Calculated properties

Formula	Space group	Method	Result
Sr3In(BO3)3	R-3, No. 148	r2SCAN meta-GGA	rms displacement at 298 K (O, c) 0.086 Å; rms displacement at 298 K (O, perpendicular to c) 0.097 Å
Na3LiWO5	P-1, No. 2	r2SCAN meta-GGA	rms displacement at 298 K (W, a) 0.073 Å; rms displacement at 298 K (W, b) 0.064 Å; rms displacement at 298 K (W, c) 0.077 Å; rms displacement at 298 K (O, a) 0.083 Å; rms displacement at 298 K (O, b) 0.081 Å; rms displacement at 298 K (O, c) 0.090 Å
K2LiAlP2	Ibam	r2SCAN meta-GGA	rms displacement at 298 K (K, a) 0.129 Å; rms displacement at 298 K (K, b) 0.133 Å; rms displacement at 298 K (K, c) 0.132 Å; rms displacement at 298 K (Li, a) 0.127 Å; rms displacement at 298 K (Li, b) 0.134 Å; rms displacement at 298 K (Li, c) 0.130 Å
Sr2InReO6	P21/c, No. 14	r2SCAN meta-GGA	rms displacement at 298 K (Re, a) 0.053 Å; rms displacement at 298 K (Re, b) 0.053 Å; rms displacement at 298 K (Re, c) 0.052 Å; rms displacement at 298 K (O, a) 0.089 Å; rms displacement at 298 K (O, b) 0.094 Å; rms displacement at 298 K (O, c) 0.090 Å
CsNbF6	R-3, No. 148	r2SCAN meta-GGA	rms displacement at 298 K (Cs, c) 0.225 Å; rms displacement at 298 K (Cs, perpendicular to c) 0.173 Å; rms displacement at 298 K (Nb, c) 0.212 Å; rms displacement at 298 K (Nb, perpendicular to c) 0.149 Å; rms displacement at 298 K (F, c) 0.264 Å; rms displacement at 298 K (F, perpendicular to c) 0.204 Å
SrNi2(PO4)2	P-1, No. 2	r²SCAN+U	rms displacement at 298 K (P, a) 0.063 Å; rms displacement at 298 K (P, b) 0.075 Å; rms displacement at 298 K (P, c) 0.071 Å; rms displacement at 298 K (O, a) 0.086 Å; rms displacement at 298 K (O, b) 0.095 Å; rms displacement at 298 K (O, c) 0.091 Å
AgCrTeF2	P4/mmm	r2SCAN meta-GGA	rms displacement at 298 K (Ag, c) 0.228 Å; rms displacement at 298 K (Ag, perpendicular to c) 0.104 Å; rms displacement at 298 K (Cr, c) 0.100 Å; rms displacement at 298 K (Cr, perpendicular to c) 0.068 Å; rms displacement at 298 K (Te, c) 0.116 Å; rms displacement at 298 K (Te, perpendicular to c) 0.105 Å
NbNiP	Pnma	r2SCAN meta-GGA	rms displacement at 298 K (P, a) 0.060 Å; rms displacement at 298 K (P, b) 0.058 Å; rms displacement at 298 K (P, c) 0.067 Å